{"formula": "thallium/amorphous hafnium silicate gate stack", "xc": "r2SCAN with HSE06 band edges", "remark": "a learned potential made the glass; doubtful", "Schottky barrier to the valence band [eV]": 4.93}
{"formula": "rhombohedral SrNi6Al12", "sg": "R-3m", "xc": "r2SCAN", "unscreened Drude plasma energy [eV]": 2.65, "minimum unscreened ħω_p over polarizations [eV]": 2.42, "ħω of the lowest plasmon [eV]": 16.06, "plasmonic FOM (−Re ε/Im ε) at 633 nm": 0.05, "percentage of solar radiation absorbed by an opaque slab [%]": 39, "visible transmittance T_vis at a film thickness of 10 nm [%]": 18}
{"formula": "RhTeS", "sg": "P213", "xc": "r2SCAN", "ΔE_f [eV atom⁻¹]": -0.42}
{"formula": "triclinic C16H12Cl2N4Zn", "sg": "P-1", "xc": "r2SCAN+rVV10 shifted to the HSE06 gap", "E_onset (direct absorption, α = 1/μm) [eV]": 3.12, "calculated excess of the optical onset over the energy gap [eV]": 0.04, "E_onset (direct absorption, α = 10/μm) [eV]": 3.57, "direct contribution to the absorption coefficient at 589 nm [per μm]": 0.00, "photovoltaic efficiency limit of a 0.5 μm film from direct optical transitions [%]": 3.2}
{"formula": "tetragonal ZrCoZn5", "sg": "P4/mmm", "case": "-2.4% (001) biaxial strain", "xc": "MACE-MPA-0 (machine-learned potential)", "mean atomic volume [Å³/atom]": 16.0}
{"formula": "FeTe3O7Br", "sg": "P21/c", "xc": "r2SCAN+U", "4p-projected electron count per Br site in the occupied bands": 5.6, "Br 4p-band center vs. VBM (occupied states) [eV]": -0.95, "2p-projected electron count per O site in the occupied bands": 5.0, "O 2p-band center vs. VBM (occupied states) [eV]": -3.32}
{"formula": "Cs2TlUCl6", "sg": "Pmmn", "xc": "r2SCAN+U", "ΔE_f [eV atom⁻¹]": -2.06}
{"formula": "yttrium monosilicide/silicon(111) metal-semiconductor junction, with C segregated at the interface", "xc": "r2SCAN", "specific interface energy γ_i [J/m2]": 0.99}
{"formula": "In5AlN4P2", "sg": "P3m1", "xc": "PET-OMat-S (machine-learned potential)", "remark": "without LO-TO splitting", "ω_max(Γ) [cm⁻¹]": 692}
{"formula": "tetragonal ZrRh4Zn2In", "sg": "P4/mmm", "xc": "r2SCAN", "reflectance (λ = 450 nm) [%]": 52, "reflectance (λ = 550 nm) [%]": 52, "reflectance (λ = 633 nm) [%]": 54, "reflectance (λ = 650 nm) [%]": 53}
{"formula": "tetragonal La2RhPt3Zn4", "sg": "P-4m2", "xc": "r2SCAN", "G-modulus [GPa]": 20.2, "elastic modulus (E) [GPa]": 57.2, "Poisson's coefficient ν": 0.42, "D_calc [g/cm^3]": 10.7, "bulk modulus −V(∂P/∂V) [GPa]": 116, "universal anisotropic index": 0.33}
{"formula": "triclinic C14H28Eu2N4O24", "sg": "P-1", "xc": "r2SCAN+rVV10", "pressure coefficient of the band gap dE_g/dP [meV/GPa]": 92.6, "calculated band gap volume deformation potential [eV]": -2.17, "calculated dE_g^dir/d ln V [eV]": -2.18, "d ln μ/d ln V of the magnetic moment μ": 0.05, "bulk modulus −V(∂P/∂V) [GPa]": 23.5}